r²SCAN+rVV10 predicts that Ba12Pt5In [C2/m] has a ρλ along the worst axis of 65.9 ×10⁻¹⁶ Ω m².
DFT-r2SCAN gives BaSr₃O₄ [R3̄] a crystal density of 5.30 g/cc, an E_compound − E_competing phases of 19 meV/atom and a cohesive energy of the solid of 5.25 eV per atom.
r²SCAN+U gives Sr2Ca2MnFe3O12 [Pm] a mean Bader basin volume V_Bader of Sr of 14.6 Å³, a mean Bader basin volume V_Bader of Ca of 11.5 Å³, a mean Bader basin volume V_Bader of Mn of 6.7 Å³, a mean Bader basin volume V_Bader of Fe of 6.6 Å³ and a mean Bader basin volume V_Bader of O of 11.8 Å³.
DFT-r2SCAN gives Nb₆PtC₄ [Cmcm] a real relative permittivity (n² − k²) at 633 nm of 0.93 and a dielectric loss factor ε″ at 633 nm wavelength of 20.
DFT-r2SCAN gives Mg₂IrPd [P4/mmm] a ρλ along the worst axis of 14.4 ×10⁻¹⁶ Ω m².
r²SCAN+rVV10 predicts that K₃NaTl₂I₆ [C2/m] has a number of 3p electrons per potassium atom in filled states of 6.0, a VBM-referenced center of mass of the occupied K 3p partial DOS of -12.86 eV, a number of 6s electrons per thallium atom in filled states of 2.0, a VBM-referenced center of mass of the occupied Tl 6s partial DOS of -3.65 eV, a number of 6p electrons per thallium atom in filled states of 1.0 and a number of 5p electrons per iodine atom in filled states of 5.6.
DFT-r2SCAN gives ZrV₂Al₅ [I4/mmm] (remark: metallic, and in good metals electrons carry most of the heat) a K/G of 1.31, a compressional wave velocity of 6.91 km/s, a transverse speed of sound of 4.25 km/s, a mean acoustic wave velocity of 4.69 km/s, a Debye temperature (ΘD) of 558 K and a lower limit of lattice thermal conductivity of 1.4 W m-1 K-1.
DFT-r2SCAN predicts that LaScPd₂Sn₂ [P3̄m1] has an unscreened Drude plasma energy of 3.82 eV, a minimum unscreened plasma energy over polarizations of 3.62 eV, a lowest plasmon energy of 12.63 eV, a solar absorptivity of the opaque material of 52 %, a luminous transmittance of a 10 nm thick film of 32 % and a width of the energy range where the principal components of Re ε differ in sign of 0.00 eV.
DFT-r2SCAN predicts that Sm₂OS₂ [P2₁/c] (at a temperature of 600 K) has a lattice component of thermal conductivity (κl) of 1.9 W m-1 K-1, an isotopically pure lattice thermal conductivity of 1.9 W m-1 K-1, a lattice thermal conductivity at a grain size of 100 nm of 1.5 W m-1 K-1, a lattice thermal diffusivity of 0.96 mm²/s, a constant-volume heat capacity of 1.95 MJ/(m³ K) and a heat-capacity-weighted mean anharmonic linewidth relative to frequency (%) of 3.4.
DFT-r2SCAN gives CdZnO₂ [P4̄m2] (at a temperature of 300 K) a phonon frequency at which cumulative κ_lat reaches 50% of the total of 64 cm-1 and a phonon frequency at which cumulative κ_lat reaches 90% of the total of 136 cm-1.
DFT-PBEsol predicts that CsCoF3 [P63/mmc] has an E_f of -2.1 eV per atom.
DFT-r2SCAN predicts that Ca2Ag [C2/m] has an absorptive part of the interband relative permittivity at 0.5 eV of 80, an absorptive part of the interband relative permittivity at 0.75 eV of 49, an absorptive part of the interband relative permittivity at 1 eV of 26, an absorptive part of the interband relative permittivity at 1.25 eV of 13, an absorptive part of the interband relative permittivity at 1.5 eV of 9.8 and an absorptive part of the interband relative permittivity at 2 eV of 4.6.